Calculated properties

According to DFT-r2SCAN, MgMo$_{2}$O$_{4}$ in Fd$\bar{3}$m, #227 has a conventional cell volume of 619.1 Å³ and a number of atoms in the cell of 56. According to RPBE, galena (lead sulfide) in Fm$\bar{3}$m, #225 has a conventional cell volume (Z = 4) of 223.9 Å³. According to DFT-r2SCAN, SrLaAl$_{6}$ in Amm2, #38 has a conventional cell volume of 371.4 Å³ and a number of atoms in the cell of 16. At the rev-vdW-DF2 level, AlAs in P63/mmc shows a conventional cell volume of 108.6 Å³ and a number of formula units Z of 2. At the PBE+D3(BJ) level, WMo$_{3}$S$_{4}$Se$_{4}$ in P3m1, #156 shows a conventional cell volume of 221.7 Å³, a number of formula units Z of 1 and a volume per atom of 18.48 Å³. According to r2SCAN+rVV10, Ag$_{3}$F$_{4}$ in R$\bar{3}$m, #166 has a conventional cell volume (hexagonal axes) of 283.7 Å³, a number of atoms in the cell of 21 and a volume per atom of 13.51 Å³. At the DFT-PBE level, CrZr$_{2}$N$_{3}$ in I4/mmm, #139 shows a conventional cell volume (12 atoms) of 136.6 Å³ and a volume per atom of 11.38 Å³. According to DFT-r2SCAN, ZnGaON in Pmc2$_{1}$, #26 has a conventional cell volume (8 atoms) of 93.12 Å³.